First-principles data

compound, space group, case, method, remark, result
Cu3AgAl2, C2/c, -, DFT (r2SCAN), -, energy above hull (E_hull) 90 meV/atom; atomisation energy per atom 3.73 eV/atom; electronic DOS g(EF) 0.21 per eV per atom; bare Sommerfeld coefficient 2.94 mJ/(mol K²); density 7.28 g/cc
Cr2Pt9Au, P4/mmm, -, DFT (r2SCAN), -, energy above hull (E_hull) 20 meV/atom; atomisation energy per atom 5.34 eV/atom; electronic DOS g(EF) 1.20 per eV per atom; bare Sommerfeld coefficient 34.0 mJ/(mol K²); density 18.76 g/cc; energy of formation including the spin-orbit interaction -0.205 eV/atom
ZnTi2Se4, Fd-3m, -, DFT (r2SCAN), -, energy above hull (E_hull) 31 meV/atom; atomisation energy per atom 4.18 eV/atom; electronic DOS g(EF) 0.44 per eV per atom; bare Sommerfeld coefficient 7.21 mJ/(mol K²); density 5.16 g/cc
Cu3ZnF8, P1, -, DFT (r2SCAN), -, constant-volume heat capacity at 50 K 62 J/(mol K); constant-volume heat capacity at 100 K 137 J/(mol K); constant-volume heat capacity at 200 K 221 J/(mol K); constant-volume heat capacity at 298 K 256 J/(mol K); constant-volume heat capacity at 600 K 287 J/(mol K); constant-volume heat capacity at 1000 K 295 J/(mol K)
Sc3Ru2Al, P4/mmm, -, PBEsol+DMFT, -, linear specific heat coefficient γ 8.064 mJ/(mol K²)
Ca4InGa, C2/c, -, DFT (r2SCAN), -, energy above hull (E_hull) 58 meV/atom; atomisation energy per atom 2.66 eV/atom; electronic DOS g(EF) 0.50 per eV per atom; bare Sommerfeld coefficient 7.08 mJ/(mol K²); density 3.00 g/cc
TiAl2, Cmmm, +0.75% biaxial strain in the (100) plane, PBEsol+DMFT, -, linear specific heat coefficient γ 3.045 mJ/(mol K²)
La3ZnGa, Cmcm, -, DFT (r2SCAN), -, energy above hull (E_hull) 40 meV/atom; atomisation energy per atom 3.61 eV/atom; electronic DOS g(EF) 0.69 per eV per atom; bare Sommerfeld coefficient 8.15 mJ/(mol K²); density 6.34 g/cc
Hf4InAlC2, P-3m1, -, DFT (r2SCAN), -, energy above hull (E_hull) 27 meV/atom; atomisation energy per atom 6.63 eV/atom; electronic DOS g(EF) 0.26 per eV per atom; bare Sommerfeld coefficient 4.88 mJ/(mol K²); density 10.7 g/cc; energy of formation including the spin-orbit interaction -0.795 eV/atom
Mg2Pd9Zn, P4/mmm, -, DFT (r2SCAN), -, energy above hull (E_hull) 27 meV/atom; atomisation energy per atom 3.90 eV/atom; electronic DOS g(EF) 0.94 per eV per atom; bare Sommerfeld coefficient 26.6 mJ/(mol K²); density 9.91 g/cc
Ti6CoAl2, P-62m, -, DFT (r2SCAN), -, energy above hull (E_hull) 43 meV/atom; atomisation energy per atom 4.75 eV/atom; electronic DOS g(EF) 1.01 per eV per atom; bare Sommerfeld coefficient 21.33 mJ/(mol K²); density 4.58 g/cc
"SiBOxNy glass (Si:B = 76:24, O:N = 95:5)", -, -, r2SCAN+rVV10, a learned potential made the glass, lattice vibrational entropy at 300 K 1.61 k_B per atom; zero point energy EZP 111 meV/atom
Sr6FeIr2O12, C2/m, -, r2SCAN+U, -, constant-volume heat capacity at 50 K 90 J/(mol K); constant-volume heat capacity at 100 K 227 J/(mol K); constant-volume heat capacity at 200 K 374 J/(mol K); constant-volume heat capacity at 298 K 437 J/(mol K); constant-volume heat capacity at 600 K 498 J/(mol K); constant-volume heat capacity at 1000 K 514 J/(mol K)
SmRh3, P6_3/mmc, -, DFT (r2SCAN), -, energy above hull (E_hull) 0.0 meV/atom; electronic DOS g(EF) 0.82 per eV per atom; bare Sommerfeld coefficient 7.72 mJ/(mol K²); density 10.93 g/cc
Na2CdCl4, Pbam, -, DFT (r2SCAN), -, constant-volume heat capacity at 50 K 63.7 J/(mol K); constant-volume heat capacity at 100 K 124.6 J/(mol K); constant-volume heat capacity at 200 K 158.9 J/(mol K); constant-volume heat capacity at 298 K 167.3 J/(mol K); constant-volume heat capacity at 600 K 172.9 J/(mol K); constant-volume heat capacity at 1000 K 173.6 J/(mol K)
SrPt3Ag2, P6/mmm, -, DFT (r2SCAN), -, energy above hull (E_hull) 54 meV/atom; atomisation energy per atom 4.56 eV/atom; electronic DOS g(EF) 0.31 per eV per atom; bare Sommerfeld coefficient 4.38 mJ/(mol K²); density 12.6 g/cc; energy of formation including the spin-orbit interaction -0.441 eV/atom